Compound; Symmetry; Functional; Cp(300 K) from r2SCAN+U [J/(mol K)]
PtNiF6; R-3; r2SCAN+U, quasi-harmonic to first order, at constant pressure, with the electrons' part, if any; 163.2
CuLiO2; I4_1/amd; r2SCAN+U+rVV10, quasi-harmonic to first order, at constant pressure, with the electrons' part, if any; 78.4
Na4ZnO3; Cc; r2SCAN+U, quasi-harmonic to first order, at constant pressure, with the electrons' part, if any; 175.2
Ni7Sr9O21; R-3c; r2SCAN+U, quasi-harmonic to first order, at constant pressure, with the electrons' part, if any; 740
Ni2SbAsO6; P-1; r2SCAN+U+rVV10, quasi-harmonic to first order, at constant pressure, with the electrons' part, if any; 194
double perovskite MoNiBa2O6; Fm-3m; r2SCAN+U, quasi-harmonic to first order, at constant pressure, with the electrons' part, if any; 205
MgMn2P2O8; P-1; r2SCAN+U, quasi-harmonic to first order, at constant pressure, with the electrons' part, if any; 220
BaNd2NiO5; Immm; r2SCAN+U, quasi-harmonic to first order, at constant pressure, with the electrons' part, if any; 197.1